Computed values

- Mg5 Pt6 Ti1 [Immm, #71]: DFT-r2SCAN resistivity times mean free path along worst axis 43.5 ×10⁻¹⁶ Ω m²
- Mg2 Si10 Sr11 [C2/m, #12]: DFT-r2SCAN bulk modulus 44 GPa
- C15H13ClN2O2S [P-1, #2], point defect V_H, crystallographic site 2i, (x, y, z) = (0.37, 0.48, 0.38): r²SCAN+rVV10 with HSE06 band edges (remark: further charges may be stable) transition level above valence band (0/-1) 1.11 eV, transition level below conduction band (0/-1) 1.96 eV
- Rb3FeBr5 [Ibam]: DFT-HSE06 computed least direct gap 3.58 eV
- N3 Sb1 Sc4 [P63/mmc, #194]: DFT-r2SCAN colour CIELAB (L*) 69, colour CIELAB (a*) 6, colour CIELAB (b*) 25, colour CIELAB (C*) 25
- Tl2HgReCl8 [P-1]: DFT-HSE06 computed least direct gap 2.85 eV
- Cu6 Ga1 Mn1 [P-6m2, #187]: DFT-r2SCAN electrons per atom (filled shells, Ga 4p) 3.0, band centre from the Fermi level (filled shells, Ga 4p) -4.10 eV
- Al2 Ge1 S1 [I-42d, #122], ε_biax = -1.5% in the (110) plane, all other strains zero: DFT (LDA) lowest optical phonon at the zone centre (negative if imaginary) 86.43 cm⁻¹
- cesium dihydrogen phosphite [P21/c, #14]: DFT-r2SCAN energy above hull 8 meV/atom, cohesive energy 4.22 eV/atom, density 3.14 g/cm³
- ordered Ta0.75Nb1.25N3 [Pm, #6]: DFT-r2SCAN energy of formation -1.18 eV per atom
- Ga3 La2 Pd1 [Pmc21, #26]: r²SCAN+rVV10 energy of formation -0.81 eV per atom
- Sc2Ni2Si [Immm]: DFT-r2SCAN bulk modulus 130 GPa
- SrMg2InSn [I4mm], (100) surface, 9.3 Å film: AM05 (remark: doubtful: the k-mesh, or the interpolation on it, may be too coarse) work function 2.87 eV
- indium gallium zinc oxide [P2/m, #10], N_O-V_In complex, ordered alloy structure: DFT-HSE06 binding energy (positive if they attract) (N_O(0) + v_In(-3) → N_O–v_In(-3)) -0.19 eV
- Br6 Cs2 Ir1 Li1 [P-3m1, #164]: DFT-PBEsol (remark: without LO-TO splitting) top optical phonon 274 cm⁻¹
- B2 AgMg [Pm-3m]: DFT-PBEsol (remark: without LO-TO splitting) top optical phonon 210 cm⁻¹
- Ag6 Nb1 Ta1 Te8 [P-4m2, #115]: r²SCAN+rVV10 field gradient Vzz (Ta) -0.23 ×10²¹ V/m², field gradient's asymmetry (Ta) 0.00, quadrupole coupling size (Ta) 17.8 MHz, highest NQR line (Ta) 3.80 MHz, field gradient Vzz (Nb) 0.051 ×10²¹ V/m², field gradient's asymmetry (Nb) 0.00
- (NH4)2MoF6 [P-3m1]: r²SCAN+U+rVV10 shifted to the HSE06 gap computed onset above band gap 3.27 eV, onset of direct absorption at 10 per μm 5.51 eV, direct absorption at 589 nm 0.00 per μm, efficiency of an ideal solar cell 0.5 μm thick by direct absorption 1.8 %
- S2 Se4 Ti1 Zr2 [P3m1, #156]: TASK hole mass (harmonic mean over directions) 0.308 m_e
- ordered GeSe0.25S0.75 [P-1, #2], point defect F_Se, at the allowed chemical potentials that minimize its formation energy: r²SCAN+rVV10 with HSE06 band edges (remark: further charges may be stable) formation energy with Fermi level at valence band top (charge +1) 0.42 eV, formation energy with Fermi level at valence band top (charge 0) 1.51 eV, formation energy with Fermi level at valence band top (charge -1) 2.59 eV
- Y2AuIn [P4/mmm]: DFT-r2SCAN volume 24.9 Å³ per atom
- ordered Hg0.5Cd0.5S [R3m, #160], fixed HgZnS2 cell: PBEsol+D3(BJ) hole mass (harmonic mean over directions) 0.132 m_e
- Cu1 F6 Hf1 [Fm-3m, #225]: DFT-r2SCAN effective density of valence states at 300 K 3.8e+20 per cm³, distance to the next valence band of its spin 0.85 eV, distance to the valence top of the other spin 0.76 eV
- TcAl4 [Cm]: DFT-r2SCAN mean interband ε2 from 800 to 2500 nm 20